Within PBEsol+DMFT, hexagonal Fe₃Sn is found to have an electronic heat capacity coefficient γ of 187.56 mJ/(mol K²).